Calculated properties

Formula	Symmetry	Functional	Result
Fr2PdH6	Fm-3m	PBEsol	volume of the unit cell 735.4 Å³; number of atoms in the cell 36; volume per atom 20.43 Å³
Mg₂₅Al₂O₂₈ (magnesium aluminum oxide)	C2/m	HSEsol	volume of the unit cell 1001 Å³; number of atoms in the cell 110
MgHgSeTe	Cm	optB88-vdW	volume of the unit cell 252.2 Å³; number of formula units Z 2; volume per atom 31.52 Å³
SnSi₂O₆	C2	MACE-MPA-0 (machine-learned potential)	volume of the unit cell 268.1 Å³; number of formula units Z 2; volume per atom 14.90 Å³